Calculated properties

Q: What does r2SCAN meta-GGA give for the Th-Sn compound ThSn [Fm-3m]?
A: The minimum over directions of the r2SCAN phonon-limited resistivity ρ at 300 K is 35.67 μΩ cm, the resistivity ratio of the least conductive to the most conductive direction at the r2SCAN level is 1, the phonon contribution to the resistivity at 77 K (Ziman formula, r2SCAN meta-GGA) is 6.75 μΩ cm, the r2SCAN relative temperature coefficient of the electron-phonon resistivity, d(ln ρ)/dT, at 300 K is 0.35 % per K, the τ_Drude (300 K, r2SCAN) is 45.9 fs and the plasma energy ħω_p (r2SCAN) is 1.73 eV.

Task: estimate the r2SCAN meta-GGA result for LaThBeSi3 (lanthanum thorium beryllium silicide) [C222_1].
Answer: minimum over directions of the r2SCAN phonon-limited resistivity ρ at 300 K 26.17 μΩ cm

Q: What does r2SCAN meta-GGA give for TaNbC [P3m1]?
A: The minimum over directions of the r2SCAN phonon-limited resistivity ρ at 300 K is 16.43 μΩ cm, the resistivity ratio of the least conductive to the most conductive direction at the r2SCAN level is 1.23, the phonon contribution to the resistivity at 77 K (Ziman formula, r2SCAN meta-GGA) is 2.13 μΩ cm, the r2SCAN relative temperature coefficient of the electron-phonon resistivity, d(ln ρ)/dT, at 300 K is 0.416 % per K, the Drude scattering time τ at 300 K is 23.2 fs and the plasma energy ħω_p (r2SCAN) is 3.35 eV.

Task: estimate the r2SCAN meta-GGA result for IrCuBe2 [P4/mmm].
Answer: minimum over directions of the r2SCAN phonon-limited resistivity ρ at 300 K 5.92 μΩ cm, resistivity ratio of the least conductive to the most conductive direction at the r2SCAN level 1.77, phonon contribution to the resistivity at 77 K (Ziman formula, r2SCAN meta-GGA) 0.89 μΩ cm, phonon-limited temperature coefficient of resistivity α (300 K) 0.41 % per K, τ_Drude (300 K, r2SCAN) 14.5 fs and plasma energy ħω_p (r2SCAN) 6.98 eV

Task: estimate the r2SCAN meta-GGA result for BaMg2Ag4Si2 [P4/mmm].
Answer: minimum over directions of the r2SCAN phonon-limited resistivity ρ at 300 K 14.23 μΩ cm, resistivity ratio of the least conductive to the most conductive direction at the r2SCAN level 1.41, phonon contribution to the resistivity at 77 K (Ziman formula, r2SCAN meta-GGA) 2.64 μΩ cm, r2SCAN relative temperature coefficient of the electron-phonon resistivity, d(ln ρ)/dT, at 300 K 0.364 % per K, τ_Drude (300 K, r2SCAN) 14.2 fs and plasma energy ħω_p (r2SCAN) 4.67 eV

Q: What does r2SCAN meta-GGA give for ScHgH (scandium mercury hydride) [P4/nmm]?
A: The minimum over directions of the r2SCAN phonon-limited resistivity ρ at 300 K is 52.74 μΩ cm, the resistivity ratio of the least conductive to the most conductive direction at the r2SCAN level is 1.22, the phonon contribution to the resistivity at 77 K (Ziman formula, r2SCAN meta-GGA) is 10.76 μΩ cm, the r2SCAN relative temperature coefficient of the electron-phonon resistivity, d(ln ρ)/dT, at 300 K is 0.366 % per K, the τ_Drude (300 K, r2SCAN) is 7.1 fs and the plasma energy ħω_p (r2SCAN) is 3.39 eV.